Formula & Symmetry & System & Functional & Lowest zone-center optical phonon frequency (negative if imaginary) [cm⁻¹] \\
\hline
Ag4Au2TaNbS8 & P-4m2 & -3% biaxial strain in the (001) plane, other dimensions held & SevenNet-0+D3(BJ) (machine-learned potential) & -40.99 \\